Computed values

[r2SCAN with HSE06 band edges] wolframite-type magnesium molybdate, point defect H_i, in the growth that favours it most (remark: further charges may be stable): formation energy ΔEf with the Fermi level at the center of the bandgap = -0.68 eV
[r2SCAN+rVV10 shifted to the HSE06 gap] lithium hexahydroxoplatinate(IV) in P-3: photon energy hν at the 1 per micron onset of direct absorption = 4.88 eV, calculated onset energy in excess of the band gap Eg = 0.35 eV, photon energy hν at the 10 per micron onset of direct absorption = 5.06 eV, 589 nm absorption coefficient due to k-conserving transitions = 0.00 per μm, ideal solar cell efficiency for a 0.5 μm thick absorber with direct absorption only = 0.0 %